* Ni3Pd in P63/mmc: GGA-PBEsol B0 217 GPa
* GdMg7 in R-3m, No. 166: GGA-PBE B0 35 GPa
* CuScSiSe4 in I-4, No. 82: r²SCAN+rVV10 B0 44 GPa
* bcc iron in Im-3m, No. 229: GGA-PBEsol B0 227 GPa [expt.: bulk modulus = 169.8 GPa (293 K, soft)]
* TlAlSi2S6 in P1, No. 1: r²SCAN+rVV10 B0 33 GPa
* NiAs-type lanthanum monoiodide: MACE-MPA-0 (machine-learned potential) B0 49 GPa
* Hf3NbC4 in Pm-3m, No. 221: GGA-PBE B0 256 GPa
* damiaoite (PtIn2): r²SCAN B0 108 GPa
* Zr3NbC4 in Pm-3m, No. 221: GGA-PBEsol B0 256 GPa
* hafnium orthosilicate (HfSiO4) in I41/amd, No. 141: GGA-PBEsol B0 235 GPa
* BaH2TeO2F4 in Pmn21, No. 31: r²SCAN B0 38 GPa
* CsSiPTe in C2, No. 5: r²SCAN+rVV10 B0 16 GPa
* double perovskite Rb2NaInF6, same cell size and shape as Cs2NaInF6: PET-OMAD-S (machine-learned potential) B0 27 GPa
* Ir3Te6I2 in R-3: r²SCAN B0 67 GPa
* TiMo2 in I4/mmm, No. 139: r²SCAN B0 202 GPa
* TiRhP in Pnma, No. 62, ISPIN = 1: r²SCAN B0 222 GPa